## WBO$_{4}$ [I4$_{1}$/amd, #141], temperature: 300, grain: 20
r²SCAN+U results
remark: without scattering by spins
maximum directional κ$_{L}$ at 300 K from the r2SCAN+U phonon Boltzmann transport equation: 57.91 W m⁻¹ K⁻¹
average lattice thermal conductivity of the isotopically pure crystal at 300 K (BTE, r2SCAN+U): 46.20 W m⁻¹ K⁻¹
κ$_{ph}$,a (300 K, r2SCAN+U BTE): 39.32 W m⁻¹ K⁻¹
lattice thermal conductivity along the b axis at 300 K (BTE, r2SCAN+U): 39.32 W m⁻¹ K⁻¹
phonon thermal conductivity in the c direction at 300 K from the BTE with r2SCAN+U force constants: 57.91 W m⁻¹ K⁻¹